Task: estimate the r2SCAN+rVV10 result for YInS2 (space group P63/mmc).
Answer: unit cell volume 201.8 Å³, number of atoms in the cell 8 and volume per atom 25.23 Å³

Q: What does LDA give for SrCaPd2O6 (space group Amm2)?
A: The cell volume V (20 atoms) is 224.1 Å³.

Task: estimate the r2SCAN+rVV10 result for orthorhombic KCuS (space group No. 62).
Answer: cell volume 343.2 Å³, number of atoms in the cell 12 and volume per atom 28.60 Å³

Task: estimate the SevenNet-0 (machine-learned potential) result for orthorhombic CaZn$_{2}$Cu$_{3}$ (space group No. 65).
Answer: cell volume V (Z = 2) 193.7 Å³